Within HSE06 with r2SCAN's spin-orbit shift, the MgBr$_{2}$/BiITe vdW heterojunction is found to have a calculated E$_{g}$(MgBr$_{2}$) of 5.90 eV.